First-principles data

single-layer MoS₂ on a NiAl (110) electrode by r2SCAN+rVV10 => unrelaxed interfacial cleavage energy 0.750 J/m^2, interlayer distance 2.371 Å, WF of the contact 4.822 eV, vacuum level shift on adding the 2D layer 0.029 eV
PbAs2O6 (space group P-31m), holes by HSE06 + SOC => maximum PF/τ at 300 K 7.2 ×10¹⁰ W/(m K² s), maximum PF/τ at 600 K 26 ×10¹⁰ W/(m K² s), maximum PF/τ at 900 K 53 ×10¹⁰ W/(m K² s)
Fe₂Ni₉Ge (space group P4/mmm) by MACE-MPA-0 (machine-learned potential) => enthalpy of formation -0.15 eV/atom
single-layer PdSe₂ on a 1T-TaS₂ electrode by r2SCAN+rVV10 => unrelaxed interfacial cleavage energy 0.308 J/m^2, interlayer distance 2.995 Å, WF of the contact 5.193 eV
YIr₂P (space group I4₁/amd), gap: HSE06, wavelength: 365, period: 100, width: 30, height: 150 by PBEsol, with independent particles => n (film, λ = 365 nm) 2.62, Im(ñ) of the film at 365 nm 2.38
La₂Pd₂Al₃ (space group C2/m) by r2SCAN meta-GGA => number of 5d electrons per lanthanum atom in filled states 2.2, centroid of the occupied La 5d PDOS (EF = 0) -1.92 eV, number of 4f electrons per lanthanum atom in filled states 0.2, centroid of the occupied La 4f PDOS (EF = 0) -1.67 eV, number of 4d electrons per palladium atom in filled states 9.3, centroid of the occupied Pd 4d PDOS (EF = 0) -3.77 eV
Sc₂TiO₅ (space group Cmc2₁) by r2SCAN meta-GGA => linear pressure coefficient of Eg 12.0 meV/GPa, calculated band-gap deformation potential dE_g/d ln V -2.07 eV, calculated direct band gap deformation potential ∂Eg,dir/∂ln V -2.05 eV, B 173 GPa
BaSr₂Mg₂ (space group P4/mbm) by r2SCAN meta-GGA => number of 5p electrons per barium atom in filled states 6.0, centroid of the occupied Ba 5p PDOS (EF = 0) -14.56 eV
CaU2O6 (space group Immm) by r2SCAN+U => mh* along a 3.6 m0, effective mass of holes in the b direction 32 m0, mh* (∥ c) 42 m0
Sb2AsS2 (space group C2/m) by r2SCAN + SOC (remark: The undoped crystal's own electrons and holes change the coefficient by 10 μV/K or more up to 10¹⁸ per cm³ at 600 K and up to 10¹⁹ at 900 K, and the second set's often at heavier doping and lower temperature too. Those values, of which some even have their sign reversed, hang on the gap, and on giving electrons and holes the same relaxation time. r2SCAN usually makes a gap too narrow. HSE06 gives these bands a gap of 0.59 eV) => thermopower of the undoped material at 300 K assuming DOS-proportional scattering -155 uV/K, thermopower of the undoped material at 600 K assuming DOS-proportional scattering -75 uV/K, thermopower of the undoped material at 900 K assuming DOS-proportional scattering -51 uV/K
Mg₄Al₃ (space group P6/mmm) by r2SCAN meta-GGA => enthalpy of formation 0.02 eV/atom
amorphous antimony-tellurium-sulfur (47 at.% Sb, 29 at.% Te and 24 at.% S) by r2SCAN with HSE06's shift (remark: a learned potential made the glass) => index of refraction (n) for 1550 nm light 4.486